Calculated properties

MACE-MPA-0 (a learned potential that was trained on PBE), at its own relaxed structure and not DFT's run on B20 AlPt in P2₁3, no. 198 finished: volume of the unit cell = 117.3 Å³, number of formula units Z = 4
r2SCAN+rVV10 run on PbS2 in P63mc finished: volume of the unit cell = 145.5 Å³, number of atoms in the cell = 6